Calculated properties

| Compound | Space group | Method | Result |
|---|---|---|---|
| PtZn7 | Fm-3m | r2SCAN | formation energy relative to the convex hull 69 meV per atom; cohesive energy 2.18 eV/atom; D(E_F) 0.21 per eV per atom; unrenormalized Sommerfeld coefficient γ_0 4.00 mJ/(mol K²); crystal density 9.69 g/cm3; DFT+SOC formation energy -0.171 eV/atom |
| Hf5Ge4 | Pnma | r2SCAN | formation energy relative to the convex hull 0.0 meV per atom; cohesive energy 6.02 eV/atom; D(E_F) 0.36 per eV per atom; unrenormalized Sommerfeld coefficient γ_0 7.65 mJ/(mol K²); crystal density 11.74 g/cm3; DFT+SOC formation energy -0.765 eV/atom |
| La6CoIrIn2 | I4/mmm | r2SCAN | formation energy relative to the convex hull 106 meV per atom; cohesive energy 4.44 eV/atom; D(E_F) 0.97 per eV per atom; unrenormalized Sommerfeld coefficient γ_0 22.9 mJ/(mol K²); crystal density 6.76 g/cm3; DFT+SOC formation energy -0.415 eV/atom |
| Ba4Mg3Ag2 | C2/m | r2SCAN | formation energy relative to the convex hull 41 meV per atom; cohesive energy 2.24 eV/atom; D(E_F) 0.76 per eV per atom; unrenormalized Sommerfeld coefficient γ_0 16.20 mJ/(mol K²); crystal density 4.08 g/cm3 |
| GdMnB4 | Pbam | r2SCAN | formation energy relative to the convex hull 0.0 meV per atom; cohesive energy 5.95 eV/atom; D(E_F) 0.21 per eV per atom; unrenormalized Sommerfeld coefficient γ_0 2.94 mJ/(mol K²); crystal density 7.18 g/cm3 |
| SrLaPt | Pmmn | r²SCAN+rVV10 | formation energy relative to the convex hull 36 meV per atom; cohesive energy 4.89 eV/atom; D(E_F) 0.75 per eV per atom; unrenormalized Sommerfeld coefficient γ_0 5.31 mJ/(mol K²); crystal density 6.38 g/cm3; DFT+SOC formation energy -0.757 eV/atom |
| TmZn3 | Pnma | r2SCAN | formation energy relative to the convex hull 0.0 meV per atom; D(E_F) 0.39 per eV per atom; unrenormalized Sommerfeld coefficient γ_0 3.72 mJ/(mol K²); crystal density 8.72 g/cm3 |
| Ba3Zn9Ga2 | Immm | r2SCAN | formation energy relative to the convex hull 133 meV per atom; cohesive energy 1.98 eV/atom; D(E_F) 0.61 per eV per atom; unrenormalized Sommerfeld coefficient γ_0 20.3 mJ/(mol K²); crystal density 5.73 g/cm3 |
| LaIr2SnP | P4/nmm | r2SCAN | formation energy relative to the convex hull 32 meV per atom; cohesive energy 5.87 eV/atom; D(E_F) 0.34 per eV per atom; unrenormalized Sommerfeld coefficient γ_0 4.05 mJ/(mol K²); crystal density 11.78 g/cm3; DFT+SOC formation energy -0.896 eV/atom |
| AgMnS2 | C2/m | r2SCAN | formation energy relative to the convex hull 28 meV per atom; cohesive energy 3.60 eV/atom; D(E_F) 0.22 per eV per atom; unrenormalized Sommerfeld coefficient γ_0 2.08 mJ/(mol K²); crystal density 4.79 g/cm3 |
| Ti4Fe5Ga | P4/mmm | r2SCAN | formation energy relative to the convex hull 112 meV per atom; cohesive energy 4.67 eV/atom; D(E_F) 0.23 per eV per atom; unrenormalized Sommerfeld coefficient γ_0 5.3 mJ/(mol K²); crystal density 7.17 g/cm3 |
| Th2BeC2 | I4/mmm | r2SCAN | formation energy relative to the convex hull 0.0 meV per atom; cohesive energy 6.56 eV/atom; D(E_F) 0.51 per eV per atom; unrenormalized Sommerfeld coefficient γ_0 6.00 mJ/(mol K²); crystal density 9.65 g/cm3; DFT+SOC formation energy -0.388 eV/atom |
| CoOCl2 | Immm | r²SCAN+U+rVV10 | formation energy relative to the convex hull 292 meV per atom; D(E_F) 0.66 per eV per atom; unrenormalized Sommerfeld coefficient γ_0 6.16 mJ/(mol K²); crystal density 3.46 g/cm3 |
| LaPt2Ge3 | I4/mmm | r2SCAN | formation energy relative to the convex hull 75 meV per atom; cohesive energy 5.28 eV/atom; D(E_F) 0.56 per eV per atom; unrenormalized Sommerfeld coefficient γ_0 7.92 mJ/(mol K²); crystal density 10.46 g/cm3; DFT+SOC formation energy -0.782 eV/atom |
| Eu2RhTiO6 | C2/m | r2SCAN | formation energy relative to the convex hull 11 meV per atom; cohesive energy 5.97 eV/atom; D(E_F) 0.98 per eV per atom; unrenormalized Sommerfeld coefficient γ_0 23.0 mJ/(mol K²); crystal density 7.75 g/cm3 |
| Ca5Zn2Sn5 | Immm | r2SCAN | formation energy relative to the convex hull 63 meV per atom; cohesive energy 3.08 eV/atom; D(E_F) 0.25 per eV per atom; unrenormalized Sommerfeld coefficient γ_0 7.0 mJ/(mol K²); crystal density 4.79 g/cm3; DFT+SOC formation energy -0.609 eV/atom |
| BaNi6P2 | P4/mmm | r2SCAN | formation energy relative to the convex hull 91 meV per atom; cohesive energy 4.54 eV/atom; D(E_F) 0.90 per eV per atom; unrenormalized Sommerfeld coefficient γ_0 18.99 mJ/(mol K²); crystal density 6.86 g/cm3 |
| Sc5Ru4Ga | P4/mmm | r2SCAN | formation energy relative to the convex hull 18 meV per atom; cohesive energy 5.45 eV/atom; D(E_F) 0.56 per eV per atom; unrenormalized Sommerfeld coefficient γ_0 13.1 mJ/(mol K²); crystal density 6.91 g/cm3 |
| Zr2FeZn | P4/mmm | r2SCAN | formation energy relative to the convex hull 82 meV per atom; cohesive energy 4.53 eV/atom; D(E_F) 0.60 per eV per atom; unrenormalized Sommerfeld coefficient γ_0 5.68 mJ/(mol K²); crystal density 7.14 g/cm3 |
| CaCu8As4 | I4/m | r2SCAN | formation energy relative to the convex hull 22 meV per atom; cohesive energy 3.65 eV/atom; D(E_F) 0.30 per eV per atom; unrenormalized Sommerfeld coefficient γ_0 9.1 mJ/(mol K²); crystal density 6.97 g/cm3 |
| Mg8Cu2In | C2/m | r2SCAN | formation energy relative to the convex hull 73 meV per atom; cohesive energy 2.19 eV/atom; D(E_F) 0.38 per eV per atom; unrenormalized Sommerfeld coefficient γ_0 9.9 mJ/(mol K²); crystal density 3.17 g/cm3 |
| BaSrPdSi3 | Fmmm | r2SCAN | formation energy relative to the convex hull 14 meV per atom; cohesive energy 4.32 eV/atom; D(E_F) 0.51 per eV per atom; unrenormalized Sommerfeld coefficient γ_0 7.20 mJ/(mol K²); crystal density 4.71 g/cm3 |
| TiCoSi | P-62m | r2SCAN | formation energy relative to the convex hull 22 meV per atom; cohesive energy 5.43 eV/atom; D(E_F) 0.39 per eV per atom; unrenormalized Sommerfeld coefficient γ_0 2.73 mJ/(mol K²); crystal density 5.81 g/cm3 |
| La2PdSn8 | P4/mmm | r2SCAN | formation energy relative to the convex hull 98 meV per atom; cohesive energy 3.91 eV/atom; D(E_F) 0.57 per eV per atom; unrenormalized Sommerfeld coefficient γ_0 14.7 mJ/(mol K²); crystal density 7.62 g/cm3; DFT+SOC formation energy -0.446 eV/atom |